Q: What does r²SCAN shifted to the HSE06 gap give for Mg2BaO3 (Immm, orthorhombic)?
A: The n∞ is 1.83, the ε∞ is 3.35, the refractive index at a wavelength of 589 nm is 1.86, the birefringence in the long-wavelength limit is 0.034, the optical birefringence at 589 nm is 0.037 and the Abbe number is 43.

Q: What does r²SCAN+rVV10 give for amorphous Si60Sr40 oxide (remark: a learned potential made the glass)?
A: The average Z*(O) is -1.75 e, the average Z*(Si) is 3.05 e and the average Z*(Sr) is 2.43 e.

Task: estimate the r²SCAN result for Sc2Nb3Ge4 (Pnma).
Answer: 4p orbital population per Ge atom (occupied states) 3.0 and barycentre of the filled part of the Ge 4p band referenced to the Fermi energy -3.12 eV

Q: What does r²SCAN give for V2Co2Zn (P4/mbm)?
A: The ħω_p is 2.45 eV, the Fermi velocity vF (rms) is 2.42 ×10⁵ m/s, the ρ0λ product is 22.1 ×10⁻¹⁶ Ω m², the lowest plasma frequency ωp is 2.16 eV, the plasma frequency along the direction where it is highest is 2.94 eV and the figure of merit ρλ along the optimal transport axis is 15.9 ×10⁻¹⁶ Ω m².

Q: What does HSE06 give for ZrSrN2 (R-3m, rhombohedral)?
A: The computed band gap is 1.1 eV.

Task: estimate the BEEF-vdW result for YbAgGe (P-62m).
Answer: ΔHf -0.4 eV/atom

Task: estimate the r²SCAN+rVV10 result for a film of B2 ErMg(110) on orthorhombic Ag2BaSnS4(100) (remark: this method failed a lab check: work of separation).
Answer: work of separation 2.44 J m⁻²

Q: What does r²SCAN give for Lu5Ge3C (P6_3/mcm, hexagonal)?
A: The 5d orbital population per Lu atom (occupied states) is 2.1, the 4f orbital population per Lu atom (occupied states) is 14, the barycentre of the filled part of the Lu 4f band referenced to the Fermi energy is -4.62 eV, the 4s orbital population per Ge atom (occupied states) is 1.3, the barycentre of the filled part of the Ge 4s band referenced to the Fermi energy is -8.42 eV and the 4p orbital population per Ge atom (occupied states) is 3.1.

Task: estimate the r²SCAN result for Ga3CuPt4Ca2 (P-4m2, tetragonal).
Answer: worst-axis ρ0λ 19.3 ×10⁻¹⁶ Ω m²

Q: What does TASK give for AlNi2Hf2Sb (I-42d, tetragonal)?
A: The orientationally averaged effective hole mass (harmonic average) is 0.713 m_0.

Q: What does r²SCAN give for La3AgZn2 (P4/mmm)?
A: The ħω_p is 3.70 eV, the Fermi velocity vF (rms) is 3.93 ×10⁵ m/s, the ρ0λ product is 16.5 ×10⁻¹⁶ Ω m², the lowest plasma frequency ωp is 3.09 eV, the plasma frequency along the direction where it is highest is 3.97 eV and the figure of merit ρλ along the optimal transport axis is 15.0 ×10⁻¹⁶ Ω m².

Q: What does r²SCAN+rVV10 give for Mo(110) on Zr-ended CaZrO3(010) (orthorhombic perovskite structure)?
A: The film–substrate separation is 1.59 Å.

Task: estimate the r²SCAN+U shifted to the HSE06 gap result for WInRb2F6 (Fm-3m, cubic).
Answer: threshold energy for direct absorption of 10 per micrometer 3.66 eV, α_direct at λ = 589 nm 0.00 per μm and ideal solar cell efficiency for a 0.5 μm thick absorber with direct absorption only 2.4 %

Q: What does r²SCAN+rVV10 give for a film of orthorhombic LaOS(201) on cubic InAs(110)?
A: The work of separation is 0.74 J m⁻², the closest atomic contact across the interface is 2.14 Å and the interface dipole Δ is -1.03 eV.

Q: What does r²SCAN+U give for Fe3Ge2O8 (P21/c)?
A: The hydrostatic pressure coefficient of the energy gap is -10.9 meV/GPa, the computed hydrostatic deformation potential of the gap (dE_g/dlnV) is 1.54 eV, the computed aV (lowest direct gap) is 0.95 eV, the slope of ln(magnetic moment) vs. ln(volume) is 0.06 and the B is 141 GPa.

Task: estimate the r²SCAN + SOC result for conduction electrons in Ga3InSb4 (P-43m, cubic) (remark: The undoped crystal's own electrons and holes change the coefficient by 10 μV/K or more up to 10¹⁸ per cm³ at 600 K and up to 10¹⁹ at 900 K, and the second set's often at heavier doping and lower temperature too. Those values hang on the gap, and on giving electrons and holes the same relaxation time. r2SCAN can close a real gap).
Answer: 900 K Seebeck coefficient when doped to 1e+18 carriers per cubic centimeter -122 uV/K, 900 K Seebeck coefficient when doped to 1e+19 carriers per cubic centimeter -199 uV/K and 900 K Seebeck coefficient when doped to 1e+20 carriers per cubic centimeter -173 uV/K

Task: estimate the r²SCAN+rVV10 with HSE06 band edges result for a fluorine-for-tellurium substitution in defect chalcopyrite Al2ZnTe4.
Answer: ZPL (e⁻ capture at q = 0) 1.49 eV, dFC (electron capture, initial charge state 0) 1.12 eV, mean phonon energy ħω for electron capture at q = 0 17 meV, lower bound on the Huang–Rhys factor S for electron capture in charge state 0 66.8 and classical barrier for nonradiative electron capture in the 0 charge state 0.03 eV

Task: estimate the r²SCAN+D3(BJ) result for 1T-TiS2 (P-3m1) (+2% uniaxial strain along [11-20]) (remark: without LO-TO splitting).
Answer: highest phonon wavenumber at q = 0 (without LO–TO splitting) 373 cm⁻¹

Q: What does r²SCAN + SOC give for IrCo3Hf2 (R-3m, rhombohedral)?
A: The spin-only saturation magnetization μ₀M_s is 0.54 T.

Q: What does PBEsol give for half-Heusler LaPtBi (F-43m)?
A: The volume is 27 Å³ per atom.

Task: estimate the r²SCAN+U result for GaTiF6 (P-1).
Answer: effective mass of holes at 13° to the b-axis 13 m_0 and effective mass of holes at 12° to the bc-plane normal 50 m_0

Q: What does r²SCAN give for Ba3TeO6 (R-3, rhombohedral)?
A: The volume is 19 Å³ per atom.

Q: What does r²SCAN with HSE06 band edges give for a nitrogen-for-oxygen substitution in Y2SrO4 (Cmcm, orthorhombic) (4a site, fractional coordinates 0, 0, 0, growth limit where the defect forms most readily)?
A: The defect formation enthalpy with the Fermi energy at midgap is 1.49 eV.

Task: estimate the r²SCAN result for MgSrBa (Pnma, orthorhombic).
Answer: saturation magnetisation μ_0M_s 0.018 T and spin polarization at EF -14 %